DFT results

According to r²SCAN-L, TiZn2Sn (space group P4/mmm) has a density of states within about 0.2 eV of the Fermi level of 0.327 states/eV per atom and a mean Fermi velocity of 5.877 10⁵ m/s.

According to HLE17, Cu2CdGeSe2S2 (space group P-42m) (2 + 2 superlattice) has a mean electron mass of 0.16 m_e.